Computed values

r2SCAN+rVV10 run on triclinic C₁₂H₃₂Br₂CoO₁₀ (P-1) finished: mean-field ordering temperature = 5.5 K, Weiss temperature = -5.5 K, spin-wave bandwidth = 0.95 meV, speed of the fastest magnons = 0.92 km s⁻¹
HSE06 run on Na2EuF6 (Amm2) finished: theoretical band gap in one spin channel = 9.07 eV
r2SCAN+rVV10 run on orthorhombic BaHo₂Te₄ (Pnma) finished: electron occupation of the 5p subshell per barium atom = 6.0, occupied Ba 5p band centre relative to the VBM = -13.34 eV, electron occupation of the 5d subshell per holmium atom = 1.9, electron occupation of the 5s subshell per tellurium atom = 1.7, occupied Te 5s band centre relative to the VBM = -10.43 eV, electron occupation of the 5p subshell per tellurium atom = 4.8
r2SCAN+U run on triclinic ZnCoO(PO₄) (P-1) finished: ΔE_hull = 49 meV atom⁻¹, calculated density = 4.55 g/cm3
r2SCAN run on Bi2MnGeS6 (R3) finished: conduction-band effective mass parallel to the ab plane = 1.8 m₀, effective mass of electrons along the crystallographic c axis = 1.2 m₀
PBEsol run on tetragonal Pb₃CdTe₄ (P4/mmm) finished: average volume per atom = 31.9 Å^3/atom
SevenNet-0 (machine-learned potential) run on orthorhombic ordered YSb₀.₂P₀.₈ (Immm), +2.25% shear strain between [010] and [001] finished: E(ε) − E(0) = 0.899 meV atom⁻¹, shear stress τ = 0.516 GPa
r2SCAN run on orthorhombic ZrCrP (210) surface (Pnma), outermost layer P, subsurface Zr finished: surface energy γ = 1.69 J/m2